Calculated properties

- monoclinic calcium titanium oxide Ca₂Ti₃O₈ in C2/m, no. 12: a learned potential, harmonic, at constant volume, without any electrons' part, on a structure that the potential relaxed and DFT didn't harmonic heat capacity at 298 K by a learned potential 240 J/(mol K)
- rhombohedral sodium bismuth selenide NaBiSe₂ in R3̄m, no. 166: r2SCAN+rVV10, harmonic ratio of the lowest phonon gap's upper edge to its lower (1 if there is no gap) by r2SCAN 1, zero-point energy by r2SCAN 20.9 meV per atom, vibrational entropy at 298 K by r2SCAN 171.2 J/(mol K)
- tetragonal lanthanum nickel palladium carbide La₂NiPdC in P4/mmm, no. 123: r2SCAN meta-GGA energy above hull 37 meV/atom, cohesive energy 5.34 eV/atom, states at Fermi level 0.44 per eV per atom, unenhanced Sommerfeld coefficient 5.15 mJ/(mol K²), density 7.36 g/cm³
- tetragonal Sc₃NiPt₂ intermetallic in P4/mmm, no. 123: r2SCAN meta-GGA energy above hull 16 meV/atom, cohesive energy 5.71 eV/atom, states at Fermi level 0.58 per eV per atom, unenhanced Sommerfeld coefficient 8.16 mJ/(mol K²), density 9.49 g/cm³, formation energy with spin-orbit coupling -1.010 eV/atom
- hexagonal rubidium chloride (RbCl) in P6₃/mmc, no. 194: r2SCAN meta-GGA entropy at 298.15 K 94.12 J/(mol K); vs measured: RbCl (Fm-3m): standard entropy 95.9 J/(mol K) (298 K)
- hexagonal ZrAuAl intermetallic in P6̄2m, no. 189: r2SCAN meta-GGA energy above hull 0.0 meV/atom, cohesive energy 4.93 eV/atom, states at Fermi level 0.28 per eV per atom, unenhanced Sommerfeld coefficient 1.95 mJ/(mol K²), density 9.40 g/cm³, formation energy with spin-orbit coupling -0.740 eV/atom
- orthorhombic cobalt monoboride (CoB) in Cmcm, no. 63: PBEsol+DMFT electronic heat capacity coefficient γ 1.960 mJ/(mol K²); vs measured: CoB (Pnma): Sommerfeld coefficient 0.66 mJ/(mol K²)
- orthorhombic La₂NiCu intermetallic in Amm2, no. 38: r2SCAN meta-GGA energy above hull 18 meV/atom, cohesive energy 4.30 eV/atom, states at Fermi level 0.99 per eV per atom, unenhanced Sommerfeld coefficient 9.32 mJ/(mol K²), density 6.90 g/cm³
- trigonal InGeO₃ in P3̄1m, no. 162: a learned potential, harmonic, on a structure that the potential relaxed and DFT didn't ratio of the lowest phonon gap's upper edge to its lower (1 if there is no gap) by a learned potential 1.09, zero-point energy by a learned potential 74.0 meV per atom, vibrational entropy at 298 K by a learned potential 89.5 J/(mol K)
- tetragonal Mo₃RhPt₂ intermetallic in P4/mmm, no. 123: PBEsol+DMFT electronic heat capacity coefficient γ 10.746 mJ/(mol K²)
- rhombohedral La₃ScIr₈ intermetallic in R3m, no. 160: r2SCAN meta-GGA energy above hull 47 meV/atom, cohesive energy 6.82 eV/atom, states at Fermi level 0.40 per eV per atom, unenhanced Sommerfeld coefficient 11.3 mJ/(mol K²), density 14.97 g/cm³, formation energy with spin-orbit coupling -0.752 eV/atom
- rhombohedral manganese nickel silicide Mn₃NiSi₄ in R3, no. 146, double counting: fixed, bands: pbesol, kelvin: 600: PBEsol+DMFT at 600 K with a fixed double counting magnetic ions' share of the states at the poorer edge of the gap by DMFT, taken as 0 if there is no gap or a wide band sets it 0.00 %, electronic heat capacity coefficient by DMFT 31.2 mJ/(mol K²)